Simulation summary

formula & symmetry & case & theory & remark & result & experiment \\
\hline
TaFe4Ag & F-43m & - & r2SCAN meta-GGA & - & interband part of Im ε(ω) at a photon energy of 3 eV 16; interband part of Im ε(ω) at a photon energy of 5 eV 9.1 & - \\
Li$_2$PdF$_6$ & P4$_2$/mnm, No. 136 & - & r2SCAN meta-GGA & - & √⟨u_c²⟩ of Li at 298 K 0.110 Å; rms displacement of Li perpendicular to c at 298 K 0.131 Å; √⟨u_c²⟩ of Pd at 298 K 0.074 Å; rms displacement of Pd perpendicular to c at 298 K 0.080 Å; √⟨u_c²⟩ of F at 298 K 0.099 Å; rms displacement of F perpendicular to c at 298 K 0.118 Å & - \\
amorphous Si52Al48 oxide & - & - & r2SCAN+rVV10 & a learned potential made the glass & Cahill-Watson-Pohl minimum thermal conductivity at T = 300 K 1.1 W/m-K; Cahill minimum lattice thermal conductivity κ$_{min}$ at high temperature 1.3 W/m-K; longitudinal sound speed c$_L$ 6.18 km/s; shear wave velocity 3.62 km/s & - \\
L12 Ni$_3$Fe & Pm-3m, No. 221 & -1% [110] uniaxial strain & DFT-LDA & - & total magnetic moment per atom 1.14 Bohr magnetons per atom & unstrained Fe0.25Ni0.75 (Pm-3m): saturation moment per atom 1.22 μB (single crystal, 300 K, atomically ordered, volume magnetization) \\
Nd$_2$MoO$_4$(SeO$_3$)$_2$ & P-1, No. 2 & T/K = 600 & r2SCAN meta-GGA & - & lattice heat conductivity 1.5 W/m-K; monoisotopic lattice thermal conductivity 1.5 W/m-K; lattice thermal conductivity at a grain size of 100 nm 1.3 W/m-K; lattice thermal diffusivity 0.57 mm²/s; volumetric heat capacity at constant volume 2.61 MJ/(m³ K); C$_v$-weighted anharmonic phonon linewidth as % of frequency 4.7 & - \\
Ba3Au2In & P4/mmm & - & r2SCAN meta-GGA & - & real permittivity ε′ at 633 nm -4.3; optical dielectric constant (imaginary part, 633 nm) 8.6 & - \\
HgZnS$_2$ & P3m1, No. 156 & - & r2SCAN meta-GGA & - & electron effective mass 0.12 m₀ & - \\
Cu$_2$HgF$_8$ & P4/mcc, No. 124 & - & r2SCAN meta-GGA & - & mean net atomic charge of Cu from Bader analysis 1.59 e; mean net atomic charge of Hg from Bader analysis 1.47 e; mean net atomic charge of F from Bader analysis -0.58 e & - \\
Na$_4$Ti$_5$O$_{12}$ & C2/m, No. 12 & - & r2SCAN shifted to the HSE06 gap & - & long-wavelength refractive index 2.03; high-frequency dielectric constant 4.11; optical constant n at 589 nm 2.08; Δn (long-wavelength limit) 0.162; Δn at 589 nm 0.181; Abbe's number 25 & - \\
Mn$_2$BrCl$_3$ & C2/m, No. 12 & - & r2SCAN+U+rVV10 & - & net moment μ$_{net}$ of the free-standing layer 10 μB per formula unit; layer thickness between outermost atomic planes 3.33 Å; bulk layer spacing d 5.97 Å; nearest atom-pair distance across the interlayer gap 3.70 Å & - \\
γ-BaP$_2$O$_6$ & - & - & r2SCAN meta-GGA & - & high-frequency dielectric constant 2.66; vibrational part of the static dielectric constant 4.67; index of refraction 1.63; birefringence Δn 0.021; optical reflectivity at photon energies below E$_g$ 0.058; electronic part of the polarisability (α$_{el}$) 10.8 Å³ per formula unit & BaP2O6 (amorphous): refractive index 1.5899 (at 546.1 nm) \\
Cu$_3$Y$_2$AlO$_6$ & C2/m, No. 12 & - & DFT (PBEsol) & - & formation enthalpy -2.29 eV/atom & - \\